Computed values

When a Va_V⁰ center (site 1 of 4) in Ta3 V8 Zr1 in P3m1 (supercell size: 36 atoms, reference: pure elements) is calculated with r²SCAN+SOC (remark: doubtful: it includes the strain energy of another functional's geometry), the formation enthalpy is 2.56 eV.
We ran r2SCAN meta-GGA on a neutral Ti vacancy in AlTi4N3 in P63/mmc (site 4f at 1/3 2/3 0.05, Ti-rich) and found that its formation enthalpy is 3.56 eV.
When a Laᵢ⁰ center in Ge5 La8 Si1 in I-4 (supercell size: 28 atoms, reference: pure elements) is calculated with DFT (PBEsol), the formation enthalpy is 1.66 eV.
When a V_Zn⁰ center (site 1 of 2) in Be1 Te2 Zn1 in Cm (supercell size: 32 atoms, reference: pure elements) is calculated with r2SCAN meta-GGA, the formation enthalpy is 2.59 eV.